Computed values

| Compound | Functional | Valence band offset ΔE$_{v}$ (positive if lower in PbSn$_{0.5}$Ti$_{0.5}$O$_{3}$) [eV] | Calculated E$_{g}$(PbTiO$_{3}$) [eV] | Calculated E$_{g}$(PbSn$_{0.5}$Ti$_{0.5}$O$_{3}$) [eV] |
|---|---|---|---|---|
| lead titanate/PbSn$_{x}$Ti$_{1-x}$O$_{3}$ (x = 0.5) interface on a (001) SrTiO$_{3}$ substrate | a dielectric-dependent hybrid + SOC | 0.217 | 2.41 | 3.08 |